DFT results

tetragonal NpGeO4 (I41/amd) / DFT (PBE) / mass per unit volume 7.45 g/cc / decomposition energy ΔEd (compound minus competing phases) 55 meV atom⁻¹ / E_coh 5.86 eV atom⁻¹
TiRh2Be (Fm-3m) / r2SCAN meta-GGA / mass per unit volume 8.58 g/cc / decomposition energy ΔEd (compound minus competing phases) -80 meV atom⁻¹ / E_coh 5.71 eV atom⁻¹ / DOS(EF) 0.08 per eV per atom